DFT results

HgHfCl6 in R-3, +3% uniaxial strain along [0001] by r2SCAN -> minimum optical phonon frequency ω_min at the Γ point (imaginary modes negative) 44.84 1/cm, average high-frequency dielectric constant 4.085, long-wavelength refractive index n∞ averaged over polarisation directions 2.021, extraordinary minus ordinary refractive index 0.077